## NaMnCd3P3 (Pm)
r2SCAN+rVV10 results
calculated density: 4.94 g/cm^3
decomposition energy ΔE_d (compound minus competing phases): 34 meV atom⁻¹
E_coh: 2.72 eV per atom

## AgF10LiTe2 (P-1)
r2SCAN+D4 results
calculated density: 4.70 g/cm^3

## 1T-NbTe2
r2SCAN+rVV10 results
calculated density: 7.10 g/cm^3
decomposition energy ΔE_d (compound minus competing phases): 34 meV atom⁻¹
E_coh: 4.44 eV per atom
N(E_F): 0.66 per eV per atom
lab value: NbTe2 (C2/m): density = 7.6 g/cm³

## PbHfF6 (P21/m)
DFT (r2SCAN) results
calculated density: 7.65 g/cm^3
decomposition energy ΔE_d (compound minus competing phases): 19 meV atom⁻¹
E_coh: 5.33 eV per atom

## Ti2SnB (R-3m)
DFT (r2SCAN) results
calculated density: 6.17 g/cm^3
decomposition energy ΔE_d (compound minus competing phases): 121 meV atom⁻¹
E_coh: 5.27 eV per atom
N(E_F): 0.46 per eV per atom

## Ba11Gd4O17 (P-1)
DFT (r2SCAN) results
calculated density: 6.21 g/cm^3
decomposition energy ΔE_d (compound minus competing phases): 87 meV atom⁻¹
E_coh: 5.70 eV per atom

## Ba3Ir2Mo4P6 (I4/mmm)
DFT-PBE results
calculated density: 7.28 g/cm^3
decomposition energy ΔE_d (compound minus competing phases): 63 meV atom⁻¹
E_coh: 5.17 eV per atom
N(E_F): 0.53 per eV per atom

## Ba3MnO9Ru2 (P-3m1)
r2SCAN+U results
calculated density: 6.70 g/cm^3

## NiVZr (Cmcm)
DFT-PBE results
calculated density: 7.23 g/cm^3
decomposition energy ΔE_d (compound minus competing phases): 90 meV atom⁻¹
E_coh: 5.67 eV per atom
N(E_F): 1.63 per eV per atom

## AlH4LiO4 (Pm)
r2SCAN+rVV10 results
calculated density: 2.41 g/cm^3
decomposition energy ΔE_d (compound minus competing phases): 51 meV atom⁻¹
E_coh: 4.42 eV per atom

## Al6TaV (Cmmm)
DFT (r2SCAN) results
calculated density: 5.41 g/cm^3
E_coh: 4.62 eV per atom
N(E_F): 0.163 per eV per atom

## NiPdAs4 (P21/c)
r2SCAN+rVV10 results
calculated density: 7.62 g/cm^3
decomposition energy ΔE_d (compound minus competing phases): 17 meV atom⁻¹
E_coh: 3.91 eV per atom
N(E_F): 0.20 per eV per atom

## Bi2LaPd (P4/nmm)
DFT (r2SCAN) results
calculated density: 9.97 g/cm^3
decomposition energy ΔE_d (compound minus competing phases): 21 meV atom⁻¹
N(E_F): 0.62 per eV per atom

## SbSe3Tl3 (R3m)
r2SCAN+rVV10 results
calculated density: 7.65 g/cm^3
E_coh: 2.97 eV per atom

## Sr2YbRuO6 (P21/c)
DFT (r2SCAN) results
calculated density: 6.76 g/cm^3
decomposition energy ΔE_d (compound minus competing phases): -37 meV atom⁻¹
E_coh: 5.54 eV per atom

## CaLaPb (Pnma)
DFT (r2SCAN) results
calculated density: 6.33 g/cm^3
E_coh: 3.60 eV per atom

## CsF7Ga2 (P4/mmm)
DFT (r2SCAN) results
calculated density: 4.49 g/cm^3
decomposition energy ΔE_d (compound minus competing phases): 18 meV atom⁻¹
E_coh: 4.21 eV per atom

## P3N3Br10 (Cm)
PBE+D3 results
calculated density: 3.13 g/cm^3

## Si3Ti2Zr3 (P63/mcm)
DFT (r2SCAN) results
calculated density: 5.37 g/cm^3
decomposition energy ΔE_d (compound minus competing phases): -4 meV atom⁻¹
E_coh: 5.95 eV per atom
N(E_F): 0.40 per eV per atom

## Cd5Si5Sb2As8 (C2)
DFT (r2SCAN) results
calculated density: 5.10 g/cm^3
decomposition energy ΔE_d (compound minus competing phases): 26 meV atom⁻¹
E_coh: 2.98 eV per atom

## Be2CaGe2 (P-3m1)
DFT (r2SCAN) results
calculated density: 3.76 g/cm^3
decomposition energy ΔE_d (compound minus competing phases): 241 meV atom⁻¹
E_coh: 3.58 eV per atom
N(E_F): 0.37 per eV per atom
lab value: Be2CaGe2 (Be2CaGe2 type, P4/nmm): density = 4.21 g/cm³ (X-ray diffraction)

## Bi2B3N3Te4 (P321)
r2SCAN+D4 results
calculated density: 5.87 g/cm^3
decomposition energy ΔE_d (compound minus competing phases): 82 meV atom⁻¹

## BaIr4Os2P2 (I4/mmm), spin-paired calculation
DFT (r2SCAN) results
calculated density: 14.41 g/cm^3
E_coh: 6.47 eV per atom
N(E_F): 0.523 per eV per atom

## B2P2W3 (Cmmm), spin-paired calculation
DFT-PBE results
calculated density: 12.13 g/cm^3
E_coh: 6.55 eV per atom
N(E_F): 0.35 per eV per atom

## LuCo3 (R-3m)
DFT (r2SCAN) results
calculated density: 10.42 g/cm^3
decomposition energy ΔE_d (compound minus competing phases): 12 meV atom⁻¹
E_coh: 4.79 eV per atom

## Mg3PbSe4 (P-43m)
DFT-PBEsol results
calculated density: 4.256 g/cm^3
mean nearest-neighbour (NN) spacing: 2.632 Å
lattice parameter a: 6.149 Å
mean Pb-site bond distance (CN = 4): 2.895 Å

## SbTeY (I4/mmm)
DFT-PBEsol results
calculated density: 6.88 g/cm^3
N(E_F): 0.19 per eV per atom

## BiPd (P63/mmc)
r2SCAN+rVV10 results
calculated density: 11.75 g/cm^3
decomposition energy ΔE_d (compound minus competing phases): -44 meV atom⁻¹
E_coh: 3.80 eV per atom
N(E_F): 0.42 per eV per atom
lab value: density = 11.88 g/cm³ (sobolevskite, X-ray density)

## CuErP2 (Pnma)
DFT (r2SCAN) results
calculated density: 7.34 g/cm^3
decomposition energy ΔE_d (compound minus competing phases): 15 meV atom⁻¹
N(E_F): 0.12 per eV per atom

## Be2Gd2Ir5Sn (P4/mbm)
DFT (r2SCAN) results
calculated density: 15.01 g/cm^3
decomposition energy ΔE_d (compound minus competing phases): 16 meV atom⁻¹
E_coh: 6.18 eV per atom
N(E_F): 0.35 per eV per atom

## Hg2SiTe4 (I-4)
r2SCAN+rVV10 results
calculated density: 6.95 g/cm^3
decomposition energy ΔE_d (compound minus competing phases): -20 meV atom⁻¹
E_coh: 2.48 eV per atom

## Ga3LiSc2 (P63/mmc)
DFT (r2SCAN) results
calculated density: 4.79 g/cm^3
E_coh: 3.54 eV per atom
N(E_F): 0.46 per eV per atom